Calculated properties

Compound	Space group	Functional	Average imaginary part of the interband relative permittivity (800–2500 nm)
orthorhombic Sr₂Zn₃Al₅	Ibam, orthorhombic	DFT-r2SCAN	19
Sc3NbAl8	R3m	DFT-r2SCAN	40
monoclinic La₂C₂Bi	C2/c, monoclinic	DFT-r2SCAN	9.0
orthorhombic LaMgGa₃	Cmcm, orthorhombic	DFT-r2SCAN	22
monoclinic ordered Hf₀.₇₅Ti₀.₂₅Pt	Pm, monoclinic	DFT-r2SCAN	29
orthorhombic Sc₃Hf₂Zn₃	Immm, orthorhombic	DFT-r2SCAN	32
tetragonal PdCuGa₂	P4/mmm, tetragonal	DFT-r2SCAN	36
monoclinic Pd₈AlTe₂	C2/m, monoclinic	DFT-r2SCAN	38
trigonal Y₃BiP₂	P3̄m1, trigonal	r2SCAN+rVV10	8.2
orthorhombic Ni₂Ge₃	Pnma, orthorhombic	DFT-r2SCAN	45
monoclinic CaPtSn₂	P2₁/m, monoclinic	DFT-r2SCAN	24
orthorhombic CaHfNi₂Al₄	Amm2, orthorhombic	DFT-r2SCAN	32